Computed values

With r2SCAN+rVV10, we obtain for BrF3 (Cmc21) a magnetic moment per formula unit of 0.00 μB. With r2SCAN meta-GGA, we obtain for KMo3S3 (P63/m) a total spin moment of 0.00 μB per formula unit.